compound, symmetry, functional, result
CaMgLaPt₂, F222, r²SCAN, conventional cell volume (Z = 4) 467.9 Å³
Ru₅Si, P2/m, HSEsol, conventional cell volume 77.86 Å³; number of atoms in the cell 6; volume per atom 12.98 Å³
Zr₄GeSi, I422, rev-vdW-DF2, conventional cell volume (12 atoms) 235.7 Å³
Ni₃Mo₈N₁₂, P3̄1m, r²SCAN, conventional cell volume (Z = 1) 227.7 Å³
LaCuIn, P6̄2m, r²SCAN, conventional cell volume 211.7 Å³; number of atoms in the cell 9
Li₂Nb₇O₁₁, P3̄m1, r²SCAN, conventional cell volume (20 atoms) 237.0 Å³; volume per atom 11.85 Å³
ZrCd₂, Fd3̄m, PW91, conventional cell volume (Z = 8) 513.1 Å³
GeSi₃O₈, P321, rigid-ion Morse (force field), conventional cell volume (24 atoms) 420.8 Å³
RbNiSbO₄, R3̄, PBE+U, "conventional cell volume (hexagonal axes, Z = 6) 743.4 Å³; volume per atom 17.70 Å³"
ScTaO4, P21/c, r²SCAN, conventional cell volume (Z = 2) 142.4 Å³
V3Ru, Immm, SevenNet-l3i5 (machine-learned potential), conventional cell volume (Z = 2) 108.5 Å³
Sc₂AlF₉, P3̄m1, PET-MAD-S 1.6 (machine-learned potential), conventional cell volume (Z = 1) 176.6 Å³; volume per atom 14.72 Å³
Ba₃GaSb₃, Pnma, r²SCAN+rVV10, conventional cell volume (Z = 4) 1053 Å³
Hf4InGe, Cmmm, PBEsol, conventional cell volume 241.2 Å³; number of formula units Z 2
TaRu₂Au, P4/mmm, r²SCAN, conventional cell volume (4 atoms) 60.52 Å³
Ti₃ZnN, Pm3̄m, r²SCAN, conventional cell volume 68.20 Å³; number of formula units Z 1
K2Mn3F8, Cmmm, r²SCAN+U, conventional cell volume 379.9 Å³; number of atoms in the cell 26
In₂Al₄N₃Sb₃, P3m1, LDA, conventional cell volume 239.7 Å³; number of formula units Z 1; volume per atom 19.98 Å³
NaSrPaO₄, Imma, r²SCAN, conventional cell volume (28 atoms) 516.9 Å³
Cu3TaSe2S2, Cmm2, HSEsol, conventional cell volume 344.6 Å³; number of atoms in the cell 16
Fe2Ge, P63/mmc, PET-OMat-S (machine-learned potential), conventional cell volume (Z = 2) 73.31 Å³
Ba₂PdO₃, Immm, PBE, conventional cell volume 214.1 Å³; number of atoms in the cell 12
Sc₅Hf₅Ge₆, Amm2, r²SCAN, conventional cell volume (Z = 2) 614.1 Å³
LiCa₂Ag₃, P3̄m1, PET-OMat-S (machine-learned potential), conventional cell volume (Z = 1) 141.3 Å³; volume per atom 23.55 Å³